Computed values

We ran DFT-PBEsol on γ-nickel and found that its unit cell volume is 41.49 Å³ and its number of atoms in the cell is 4.

We ran MACE-MPA-0 (machine-learned potential) on TlMo3Te3 [#176] and found that its unit cell volume is 382.5 Å³ and its number of formula units Z is 2.

When orthorhombic Ag2SO4 [Fddd] is calculated with r²SCAN+rVV10, the unit cell volume is 749.3 Å³ and the number of atoms in the cell is 56.

We ran DFT-r2SCAN on InNi3Co2 [#164] and found that its unit cell volume (48 atoms) is 596.2 Å³ and its volume per atom is 12.42 Å³.

We ran rMS-RPBEl on AuW4GeC2 [#187] and found that its unit cell volume (8 atoms) is 108.4 Å³.

We ran DFT-PBEsol on PbSiGe2 [#8] and found that its unit cell volume is 637.6 Å³ and its number of atoms in the cell is 24.

We ran DFT-r2SCAN on silicon pyrophosphate [#176] and found that its unit cell volume (Z = 2) is 232.0 Å³ and its volume per atom is 11.60 Å³.

When GaNiFeMn [#44] is calculated with DFT-HSE06 (remark: doubtful), the unit cell volume (8 atoms) is 104.2 Å³ and the volume per atom is 13.02 Å³.